Computed values

Calculations on the scandium titanium oxide Sc2TiO5 (Cmc21, orthorhombic) with HSE yield a κph at room temperature along the most thermally conductive direction, from the BTE at the HSE06 level of 9.94 W m⁻¹ K⁻¹.
With HSE, we obtain for kyawthuite (bismuth antimonate) (temperature: 300) a κph at room temperature along the most thermally conductive direction, from the BTE at the HSE06 level of 10.71 W m⁻¹ K⁻¹, an orientation-averaged phonon thermal conductivity at room temperature excluding phonon-isotope scattering (BTE with the HSE06 hybrid functional) of 7.79 W m⁻¹ K⁻¹, a 4ph share of the total scattering rate of heat-carrying phonons at room temperature (HSE06 phonon BTE) of 9.2 %, a phonon mean-free-path at a normalised accumulated thermal conductivity of 0.5 at room temperature (Peierls–Boltzmann equation, HSE06) of 31.7 nm, a κ_lat (a axis, 300 K, HSE06 BTE) of 8.24 W m⁻¹ K⁻¹ and a κph,b (300 K, HSE06 BTE) of 6.62 W m⁻¹ K⁻¹.